First-principles data

[WC] Au2Al [Cmc21]: conventional cell volume = 202.3 Å³, number of atoms in the cell = 12
[HSE06] Ti4Co3IrAs4 [P-43m]: conventional cell volume (Z = 1) = 177.8 Å³
[HSE06+D3] RhSbS₃ [Pnma, orthorhombic]: conventional cell volume (Z = 4) = 369.2 Å³
[r2SCAN] SnFeZn₅Cd₂S₉ [Cm, monoclinic]: conventional cell volume = 771.8 Å³, number of formula units Z = 2
[PBEsol] ordered Si₀.₅Ge₀.₅ [P6₃/mmc, hexagonal]: conventional cell volume (4 atoms) = 70.95 Å³, volume per atom = 17.74 Å³
[r2SCAN+rVV10] Sn₃SSe₅ [P31m, trigonal]: conventional cell volume = 232.2 Å³, number of atoms in the cell = 9
[r2SCAN] intermetallic MoFeAl₂ [P4/mmm, tetragonal]: conventional cell volume = 55.64 Å³, number of atoms in the cell = 4, volume per atom = 13.91 Å³
[LDA] BaAs2Sb [C2/m]: conventional cell volume (16 atoms) = 456.8 Å³